At the AFQMC level, AlPS2Se2 (C2, no. 5) shows a cohesive energy per atom of 3.650 eV atom⁻¹.
At the r2SCAN+rVV10 level, CeGdSe3 (Pnma) shows a cohesive energy per atom of 5.55 eV atom⁻¹ and a density ρ of 6.82 g cm⁻³.
According to r²SCAN, LiO12P4Rh (C2/c, no. 15) has a cohesive energy per atom of 5.16 eV atom⁻¹ and a density ρ of 3.40 g cm⁻³.